DFT results

Q: What does r2SCAN+rVV10 give for Hg2GeSe4 [No. 82]?
A: The isochoric heat capacity (50 K) is 79.1 J/(mol K), the isochoric heat capacity (100 K) is 128.8 J/(mol K), the isochoric heat capacity (200 K) is 159.6 J/(mol K), the isochoric heat capacity (298 K) is 167.3 J/(mol K), the isochoric heat capacity (600 K) is 172.9 J/(mol K) and the isochoric heat capacity (1000 K) is 173.6 J/(mol K).

Task: estimate the r2SCAN+rVV10 result for LiCaBi [No. 62].
Answer: isochoric heat capacity (50 K) 26.1 J/(mol K), isochoric heat capacity (100 K) 46.5 J/(mol K), isochoric heat capacity (200 K) 63.9 J/(mol K), isochoric heat capacity (298 K) 69.3 J/(mol K), isochoric heat capacity (600 K) 73.5 J/(mol K) and isochoric heat capacity (1000 K) 74.4 J/(mol K)